First-principles data

Formula & Space group & Functional & Result & observed \\
\hline
MnAs2 & Pnnm & r²SCAN & crystal density 6.13 g/cm3; formation energy ΔEcp relative to the most competing phases 21 meV/atom; E_coh per atom 3.27 eV/atom; DOS at the Fermi level 0.31 per eV per atom & - \\
ReZnB4C16N16 & P-3m1, trigonal & r²SCAN+rVV10 & crystal density 2.14 g/cm3; formation energy ΔEcp relative to the most competing phases 561 meV/atom; E_coh per atom 5.95 eV/atom & - \\
RuHf10Sb5 & I422, tetragonal & r²SCAN & crystal density 12.32 g/cm3; formation energy ΔEcp relative to the most competing phases 23 meV/atom; E_coh per atom 5.73 eV/atom; DOS at the Fermi level 0.49 per eV per atom & - \\
InBe2Si2N5 & Pna21, orthorhombic & r²SCAN & crystal density 4.51 g/cm3; formation energy ΔEcp relative to the most competing phases 76 meV/atom; E_coh per atom 5.39 eV/atom & - \\
AlTaOs2 & Fm-3m, cubic & r²SCAN+rVV10 & crystal density 16.61 g/cm3; formation energy ΔEcp relative to the most competing phases -187 meV/atom; E_coh per atom 7.95 eV/atom; DOS at the Fermi level 0.03 per eV per atom & - \\
Ga2Mg3Ba & C2/m, monoclinic & r²SCAN & crystal density 3.78 g/cm3; formation energy ΔEcp relative to the most competing phases 9 meV/atom; E_coh per atom 2.46 eV/atom; DOS at the Fermi level 0.43 per eV per atom & - \\
BaCu6As2 & P4/mmm & r²SCAN+rVV10 & crystal density 7.42 g/cm3; formation energy ΔEcp relative to the most competing phases 16 meV/atom; E_coh per atom 4.01 eV/atom; DOS at the Fermi level 0.33 per eV per atom & - \\
In7Cd6Ag4Li3S20 & I-4, tetragonal & r²SCAN & crystal density 4.38 g/cm3; formation energy ΔEcp relative to the most competing phases 24 meV/atom; E_coh per atom 3.25 eV/atom & - \\
WSn3O6 & R3, rhombohedral & r²SCAN & crystal density 6.53 g/cm3; formation energy ΔEcp relative to the most competing phases 89 meV/atom; E_coh per atom 5.17 eV/atom & - \\
Al2TiS4 & R3m & r²SCAN+rVV10 & crystal density 3.02 g/cm3; formation energy ΔEcp relative to the most competing phases 62 meV/atom; E_coh per atom 4.85 eV/atom; DOS at the Fermi level 0.18 per eV per atom & - \\
chalcopyrite-type zinc tin phosphide & - & r²SCAN+rVV10 & crystal density 4.57 g/cm3; formation energy ΔEcp relative to the most competing phases -32 meV/atom; E_coh per atom 3.33 eV/atom & density 4.53 g/cm³ (chalcopyrite, from lattice constants) \\
SrAs & P-62m & r²SCAN & crystal density 4.36 g/cm3; formation energy ΔEcp relative to the most competing phases -31 meV/atom; E_coh per atom 3.62 eV/atom & - \\